* Mg2Y4MnCrB2 (I4/mmm, #139): r²SCAN spin polarisation near the Fermi level -31.96 %, shear modulus (Hill average) 48.46 GPa, Young's modulus (Hill average) 116.8 GPa, largest spin moment on one atom 3.233 μB, Poisson's ratio (Hill average) 0.205, longitudinal speed of sound in a polycrystal 5.724 km/s
* TaFeB4 (P6/mmm, #191), (11-20) facet, 7.7 Å film: r²SCAN spin polarisation near the Fermi level -21.22 %, largest spin moment on one atom 2.128 μB